## GaBAs2 (No. 115)
LDA results
unit cell volume (Z = 1): 70.04 Å³

## W2SeS3 (No. 64)
r2SCAN results
unit cell volume: 950.4 Å³
number of formula units Z: 8

## ordered Cd0.25Zn0.5Hg0.25S0.25Te0.75 (No. 38)
LDA results
unit cell volume: 450.4 Å³
number of atoms in the cell: 16

## GaZnPO (No. 29)
r²SCAN+rVV10 results
unit cell volume (Z = 4): 247.4 Å³